Simulation summary

According to r²SCAN, a neutral O vacancy in CaPtSiO5 in Pbam has a change of the net moment by a vacancy of 0.00 μB.